With PET-OMAD-S (machine-learned potential), we obtain for tetragonal silicon disulfide a second-order elastic constant C$_{44}$ of 30.78 GPa, a Poisson's ratio ν$_H$ in the Hill approximation of 0.240, a longitudinal wave velocity of the polycrystalline aggregate of 4.317 km/s, an isotropic aggregate V$_S$ of 2.523 km/s and a Debye temperature (elastic) of 298.4 K.

Calculations on Y$_2$Fe$_2$Rh$_3$B$_4$ [Fmmm] with r²SCAN yield a bare plasma frequency ω$_{pl}$ of 2.30 eV, an rms electron group velocity at E$_F$ of 2.72 ×10⁵ m/s, a product of electrical resistivity ρ and carrier mean free path λ of 28.4 ×10⁻¹⁶ Ω m², a minimum plasma frequency of 1.97 eV, a maximum plasma energy ħω_p of 2.70 eV and a figure of merit ρλ along the optimal transport axis of 20.0 ×10⁻¹⁶ Ω m².

Calculations on tetragonal TaO$_2$(110) on top of orthorhombic PtSi(011) with r²SCAN+rVV10 yield a W$_{sep}$ of 1.62 J/m2, a shortest film–substrate distance of 1.66 Å and a contact potential difference Φ(TaO$_2$) − Φ(PtSi) of -1.04 eV.

Calculations on C$_{14}$H$_9$F$_3$N$_3$ [P-1] with HSE06 yield a calculated smallest direct band-gap energy E$_g$,dir of 1.61 eV.

With HSE06, we obtain for ordered Cd$_{0.5}$Zn$_{0.5}$Te [R3m] a calculated minimum direct band gap of 1.633 eV.

With HSE06, we obtain for NbPt$_2$Co [P4/mmm] a wavenumber of the lowest-lying optical phonon at the Brillouin zone centre (negative if imaginary) of 71.78 cm-1.

Calculations on CaMgSn [Pnma] with HSE06 with spin–orbit coupling yield an undoped conductivity σ along lattice vector c divided by scattering time τ at 300 K of 7.1 ×10¹⁸ per Ω m s, an undoped conductivity σ along lattice vector c divided by scattering time τ at 600 K of 10 ×10¹⁸ per Ω m s and an undoped conductivity σ along lattice vector c divided by scattering time τ at 900 K of 14 ×10¹⁸ per Ω m s.

With r²SCAN, we obtain for Tl$_2$Pt$_3$SnS$_6$ [P-3m1] an occupied Sn 5s band center relative to the valence band maximum of -7.32 eV, an occupation n_5p per Sn atom of 1.9, an occupation n_3p per S atom of 4.5 and an occupied S 3p band center relative to the valence band maximum of -3.16 eV.